Calculations on orthorhombic Au<sub>2</sub>GeSe<sub>3</sub> [Imm2, orthorhombic] with rev-vdW-DF2 yield a volume of 26.0 Å³ per atom.

With r2SCAN meta-GGA, we obtain for a neutral interstitial hydrogen atom (H<sub>i</sub>) in tetragonal U<sub>2</sub>IrC<sub>2</sub> [I4/mmm, tetragonal] (25-atom cell, from the pure elements) (remark: doubtful) a defect formation energy of -0.17 eV.

Calculations on tetragonal Ca<sub>2</sub>Ir<sub>3</sub>PtGe<sub>4</sub> [P-4m2, tetragonal] with r2SCAN meta-GGA yield a permittivity at 633 nm (ε1) of -8.9 and a permittivity at 633 nm (ε2) of 12.

With r2SCAN with spin–orbit coupling, we obtain for electron transport in cubic Ga<sub>3</sub>AlN<sub>4</sub> [P-43m, cubic] a Seebeck coefficient at 300 K (doping 1e+18 per cm³) of -302 μV/K, a Seebeck coefficient at 300 K (doping 1e+19 per cm³) of -128 μV/K and a Seebeck coefficient at 300 K (doping 1e+20 per cm³) of -34 μV/K.

With r2SCAN meta-GGA, we obtain for tetragonal Ca<sub>4</sub>ZnO<sub>5</sub> [I4, tetragonal] an electron mass (in the ab plane) of 0.45 m_e and an electron mass (along c) of 0.46 m_e.

With r2SCAN meta-GGA, we obtain for monoclinic BaCu<sub>2</sub>F<sub>8</sub> [C2, monoclinic] a hole Frohlich coupling of 12.2 and a mean longitudinal polar phonon of 26 meV.

Calculations on electrons in AsPO4 [Pnma] with r2SCAN with spin–orbit coupling yield a Seebeck coefficient at 300 K (doping 1e+18 per cm³) of -654 μV/K, a Seebeck coefficient at 300 K (doping 1e+19 per cm³) of -456 μV/K, a Seebeck coefficient at 300 K (doping 1e+20 per cm³) of -259 μV/K and a Seebeck coefficient at 300 K (doping 1e+21 per cm³) of -83 μV/K.

Calculations on tetragonal AgCuHgGeSe<sub>4</sub> [I-4, tetragonal] with r2SCAN+rVV10 yield an energy of formation of -0.25 eV per atom.

With HSEsol, we obtain for Pb4SSe3 [R3m] a theoretical band gap of 1.28 eV.

Calculations on tetragonal Sc<sub>2</sub>RhAl [P4/mmm, tetragonal] with r2SCAN meta-GGA yield a field gradient Vzz (Sc) of 1.96 ×10²¹ V/m², a field gradient's asymmetry (Sc) of 0.88, a quadrupole coupling size (Sc) of 10.4 MHz, a highest NQR line (Sc) of 2.05 MHz, a field gradient Vzz (Rh) of 3.73 ×10²¹ V/m² and a field gradient's asymmetry (Rh) of 0.00.

With r2SCAN meta-GGA, we obtain for tetragonal Fe<sub>5</sub>Ge<sub>7</sub> [I4mm, tetragonal] (remark: doubtful) a volume of 14.7 Å³ per atom.

With r2SCAN meta-GGA, we obtain for tetragonal FeRh<sub>4</sub>Ga<sub>5</sub> [P4/mmm, tetragonal] a nearest neighbours (Fe–Ga) of 2.57 Å and a nearest neighbours (Rh–Ga) of 2.58 Å.